At the LDA level, ZrTiVN3 (P3m1) (+0.8% biaxial strain in the (0001) plane) shows a DOS within ~0.2 eV of EF of 0.537 states/eV per atom.
According to HISS, ZnY3C (Pm-3m) has a DOS within ~0.2 eV of EF of 0.958 states/eV per atom.
At the PBEsol level, Nb5MoSn2 (P-4m2) (-1% equibiaxial strain in (001)) shows a DOS within ~0.2 eV of EF of 1.012 states/eV per atom, a strain energy of 4.107 meV/atom and an average in-plane stress (tensile positive) of -3.655 GPa.
At the BEEF-vdW level, VTe2 (P6_3mc) shows a DOS within ~0.2 eV of EF of 0.844 states/eV per atom, a spin polarization around the Fermi energy of 72.44 % and a max. atomic spin moment ms of 1.345 μB.
At the r²SCAN level, MgSc3O (Pm-3m) (shear strain of +1.5% between the [110] and [001] directions) shows a DOS within ~0.2 eV of EF of 0.522 states/eV per atom, a strain energy of 1.021 meV/atom and a shear stress τ of 1.204 GPa.
According to LDA (VWN), BaPtGa (P6_3/mmc) (constrained to the SrPtGa lattice) has a DOS within ~0.2 eV of EF of 0.630 states/eV per atom.
At the HSE06 level, a (0001)-cut slab of HfSi2 (around 11 angstroms thick, outermost hafnium swapped out for vanadium) shows a DOS within ~0.2 eV of EF of 0.259 states/eV per atom, a spin polarization around the Fermi energy of -22.38 % and a max. atomic spin moment ms of 1.818 μB.
According to vdW-DF2, MoZr2TiN4 (Pmm2) has a DOS within ~0.2 eV of EF of 0.448 states/eV per atom.
According to MS2, Mo2ZrTiSi4 (Pm) has a DOS within ~0.2 eV of EF of 0.673 states/eV per atom.
At the BEEF-vdW level, LaAg3Al (Cm) shows a DOS within ~0.2 eV of EF of 0.525 states/eV per atom.
In experiments on unstrained CoPt (CuAuI type, P4/mmm), the ordered moment is 1.6 μB (for Co, ordered). At the PBEsol+SOC level, CoPt (P-3m1) (+1% equibiaxial strain in (0001)) shows a DOS within ~0.2 eV of EF of 0.770 states/eV per atom, a max. atomic spin moment ms of 1.839 μB and a largest single-atom μ_orb (magnitude) of 0.085 μB.
According to HSE06+D3(BJ), Hf2ZrS4Te2 (P3m1) (pressure: 1 GPa) has a DOS within ~0.2 eV of EF of 0.162 states/eV per atom.